Computed values

r²SCAN+rVV10 run on amorphous 37.9In₂O₃-29GeO₂-19.3SnO₂-13.8WO₃ (mol%) (remark: a learned potential made the glass) finished: harmonic heat capacity (500 K) = 0.440 J/(g K), harmonic heat capacity (600 K) = 0.455 J/(g K)
r²SCAN+rVV10 run on amorphous Ge₃₁Si₂₂Te₃₀Se₁₇ (remark: a learned potential made the glass) finished: harmonic heat capacity (500 K) = 0.301 J/(g K), harmonic heat capacity (600 K) = 0.304 J/(g K)
r²SCAN+rVV10 run on amorphous Ge36S64 (remark: a learned potential made the glass) finished: harmonic heat capacity (100 K) = 0.272 J/(g K), harmonic heat capacity (150 K) = 0.360 J/(g K), harmonic heat capacity (200 K) = 0.417 J/(g K), harmonic heat capacity (250 K) = 0.451 J/(g K), harmonic heat capacity (300 K) = 0.473 J/(g K), harmonic heat capacity (400 K) = 0.498 J/(g K)
r²SCAN+rVV10 run on amorphous 77.3TiO₂-22.7La₂O₃ (mol%) (remark: a learned potential made the glass) finished: harmonic heat capacity (100 K) = 0.200 J/(g K), harmonic heat capacity (150 K) = 0.304 J/(g K), harmonic heat capacity (200 K) = 0.383 J/(g K), harmonic heat capacity (250 K) = 0.441 J/(g K), harmonic heat capacity (300 K) = 0.483 J/(g K), harmonic heat capacity (400 K) = 0.537 J/(g K)
r²SCAN+rVV10 run on amorphous 94.7HfO₂-2.6Al₂O₃-2.6La₂O₃ (mol%) (remark: a learned potential made the glass) finished: harmonic heat capacity (100 K) = 0.118 J/(g K), harmonic heat capacity (150 K) = 0.175 J/(g K), harmonic heat capacity (200 K) = 0.220 J/(g K), harmonic heat capacity (250 K) = 0.254 J/(g K), harmonic heat capacity (300 K) = 0.278 J/(g K), harmonic heat capacity (400 K) = 0.310 J/(g K)
r²SCAN+rVV10 run on amorphous Si₀.₆₃La₀.₃₇O₀.₅₅₈N₀.₈₃₈ (remark: a learned potential made the glass) finished: harmonic heat capacity (100 K) = 0.171 J/(g K), harmonic heat capacity (150 K) = 0.257 J/(g K), harmonic heat capacity (200 K) = 0.329 J/(g K), harmonic heat capacity (250 K) = 0.388 J/(g K), harmonic heat capacity (300 K) = 0.437 J/(g K), harmonic heat capacity (400 K) = 0.507 J/(g K)
r²SCAN+rVV10 run on amorphous 90HfO₂-5GeO₂-5TeO₂ (mol%) (remark: a learned potential made the glass) finished: harmonic heat capacity (500 K) = 0.329 J/(g K), harmonic heat capacity (600 K) = 0.340 J/(g K)
r²SCAN run on amorphous Zr₆₆.₇Ni₃₃.₃ (remark: a learned potential made the glass) finished: harmonic heat capacity (500 K) = 0.305 J/(g K), harmonic heat capacity (600 K) = 0.307 J/(g K)
r²SCAN+rVV10 run on amorphous Ge₂₅Si₂₂Se₅₃ (remark: a learned potential made the glass) finished: harmonic heat capacity (100 K) = 0.229 J/(g K), harmonic heat capacity (150 K) = 0.282 J/(g K), harmonic heat capacity (200 K) = 0.313 J/(g K), harmonic heat capacity (250 K) = 0.332 J/(g K), harmonic heat capacity (300 K) = 0.344 J/(g K), harmonic heat capacity (400 K) = 0.357 J/(g K)
r²SCAN+rVV10 run on amorphous 28.9Al₂O₃-27.3Ta₂O₅-43.8HfO₂ (mol%) (remark: a learned potential made the glass) finished: harmonic heat capacity (500 K) = 0.416 J/(g K), harmonic heat capacity (600 K) = 0.434 J/(g K)
r²SCAN+rVV10 run on amorphous 25In₂O₃-46.2ZnO-28.7ZrO₂ (mol%) (remark: a learned potential made the glass) finished: harmonic heat capacity (100 K) = 0.192 J/(g K), harmonic heat capacity (150 K) = 0.279 J/(g K), harmonic heat capacity (200 K) = 0.344 J/(g K), harmonic heat capacity (250 K) = 0.390 J/(g K), harmonic heat capacity (300 K) = 0.423 J/(g K), harmonic heat capacity (400 K) = 0.463 J/(g K)
r²SCAN+rVV10 run on amorphous 23.5Y₂O₃-44.4ZnO-32.1SiO₂ (mol%) (remark: a learned potential made the glass) finished: harmonic heat capacity (500 K) = 0.608 J/(g K), harmonic heat capacity (600 K) = 0.631 J/(g K)
r²SCAN+rVV10 run on amorphous Ge20Te30S25Se25 (remark: a learned potential made the glass) finished: harmonic heat capacity (100 K) = 0.206 J/(g K), harmonic heat capacity (150 K) = 0.246 J/(g K), harmonic heat capacity (200 K) = 0.268 J/(g K), harmonic heat capacity (250 K) = 0.281 J/(g K), harmonic heat capacity (300 K) = 0.289 J/(g K), harmonic heat capacity (400 K) = 0.297 J/(g K)
r²SCAN+rVV10 run on amorphous Si₄₂Ge₂₇Se₂₆Te₅ (remark: a learned potential made the glass) finished: harmonic heat capacity (100 K) = 0.224 J/(g K), harmonic heat capacity (150 K) = 0.292 J/(g K), harmonic heat capacity (200 K) = 0.335 J/(g K), harmonic heat capacity (250 K) = 0.362 J/(g K), harmonic heat capacity (300 K) = 0.379 J/(g K), harmonic heat capacity (400 K) = 0.399 J/(g K)
r²SCAN+rVV10 run on amorphous Hf82Sc13Mg5 oxide (remark: a learned potential made the glass) finished: harmonic heat capacity (500 K) = 0.350 J/(g K), harmonic heat capacity (600 K) = 0.362 J/(g K)
r²SCAN+rVV10 run on amorphous Si93Al7 oxynitride with 61% N (remark: a learned potential made the glass) finished: harmonic heat capacity (100 K) = 0.185 J/(g K), harmonic heat capacity (150 K) = 0.338 J/(g K), harmonic heat capacity (200 K) = 0.478 J/(g K), harmonic heat capacity (250 K) = 0.600 J/(g K), harmonic heat capacity (300 K) = 0.703 J/(g K), harmonic heat capacity (400 K) = 0.859 J/(g K)